Calculated properties

aluminium triiodide (P2₁/c, monoclinic) by PBE0 → unit-cell volume 839.8 Å³, number of formula units Z 4
BaRuP (P4/nmm) by r2SCAN+rVV10 → unit cell volume (Z = 2) 161.5 Å³
Cu₄PtRh₃ (P2/m, monoclinic) by GGA-PBEsol → volume of the conventional unit cell (8 atoms) 102.2 Å³, volume per atom 12.77 Å³
Al₅Rh₄Ru (P4/m, tetragonal) by MACE-MPA-0 (machine-learned potential) → volume of the unit cell 135.1 Å³, number of formula units Z 1
Cd₄HgSe₅ (I-4, tetragonal) by Stillinger-Weber (force field) → unit cell volume 555.5 Å³, number of formula units Z 2
Ga₃GeRu₄ (Pmmm, orthorhombic) by r²SCAN → cell volume V 107.9 Å³, number of atoms in the cell 8, volume per atom 13.49 Å³
K₂P₂Pt (Cmcm, orthorhombic) by GGA-PBE → unit-cell volume 573.4 Å³, number of formula units Z 4, volume per atom 28.67 Å³
NbMoSi (P-62m) by r²SCAN → cell volume 138.3 Å³, number of formula units Z 3
stannite Cu2CdSiTe4 (I-42m) by GGA-PBEsol → cell volume (Z = 2) 437.7 Å³, volume per atom 27.36 Å³
La5Ge3 (C2/m) by r²SCAN → cell volume 975.4 Å³, number of formula units Z 4
CuGa₂LaRh (P4/nmm, tetragonal) by r²SCAN → cell volume (10 atoms) 186.7 Å³
B₃Cd₄LuO₁₀ (Cm, monoclinic) by rVV10 → volume of the conventional unit cell (36 atoms) 438.1 Å³, volume per atom 12.17 Å³
Ba₂MnO₄ (Pnma, orthorhombic) by r2SCAN+U → volume of the conventional unit cell 465.6 Å³, number of formula units Z 4
K2Sr2PbO5 (C2/m) by r²SCAN → conventional cell volume (Z = 2) 331.0 Å³
Ag2CdGeS4 (Pc) by HSE → unit cell volume (16 atoms) 373.6 Å³
C₃Y₂Zr (I4/mmm, tetragonal) by r²SCAN → cell volume V (Z = 2) 182.1 Å³, volume per atom 15.17 Å³
Cs2Li4SrGe16Si8P24 (P4/m) by r2SCAN+rVV10 → unit cell volume 1247 Å³, number of formula units Z 1
PdSnY (Pnma, orthorhombic) by r²SCAN → unit cell volume (Z = 4) 265.0 Å³
Hg₃Te₄Zn (R3m, rhombohedral) by r²SCAN → unit-cell volume (hexagonal axes) 809.5 Å³, number of formula units Z 3
sodium hexafluorogallate (Fm-3m, cubic) by GGA-PBEsol → cell volume 538.3 Å³, number of atoms in the cell 40
AuCuPd₂Sn₄ (P312, trigonal) by GGA-PBEsol → unit cell volume (Z = 3) 480.0 Å³
NPuTe (P4/nmm, tetragonal) by SevenNet-l3i5 (machine-learned potential) → unit cell volume 112.9 Å³, number of formula units Z 2
Fe2ZnSn4 (R-3m) by r²SCAN (remark: not the ground state) → cell volume (hexagonal axes, Z = 3) 435.9 Å³, volume per atom 20.75 Å³
Al₂SeTeZr₂ (P4mm, tetragonal) by revTPSS → cell volume V 128.8 Å³, number of formula units Z 1
AsAuSr₂ (R-3m, rhombohedral) by PET-MAD-S 1.6 (machine-learned potential) → unit cell volume (hexagonal axes) 391.2 Å³, number of atoms in the cell 12, volume per atom 32.60 Å³
Al₃OsSc₃Si₂ (P-62m, hexagonal) by r²SCAN → conventional cell volume 154.3 Å³, number of atoms in the cell 9
CuSiPS (R3m) by r²SCAN → unit cell volume (hexagonal axes, 12 atoms) 211.9 Å³
cyclooctasulfur oxide (Cmc2₁, orthorhombic) by r2SCAN+D4 → conventional cell volume (Z = 4) 935.6 Å³
HfPb₂Pd₅ (I4/mmm, tetragonal) by r²SCAN → unit cell volume (Z = 2) 323.2 Å³, volume per atom 20.20 Å³
B₄PuRe (Pbam, orthorhombic) by r²SCAN → volume of the conventional unit cell 250.1 Å³, number of atoms in the cell 24
Li₄B₄C₄H (Cm, monoclinic) by r²SCAN → cell volume 379.1 Å³, number of atoms in the cell 52
Pd2Si (P-62m) by r²SCAN → unit cell volume 127.0 Å³, number of atoms in the cell 9